RuRb2F6 (P-3m1) was studied in CHGNet 0.3.0 (machine-learned potential), where its conventional cell volume (9 atoms) equals 155.7 Å³.

Within r2SCAN+rVV10, PtBa4SBr2 (P2/m) is found to have a conventional cell volume (Z = 1) of 283.9 Å³ and a volume per atom of 35.49 Å³.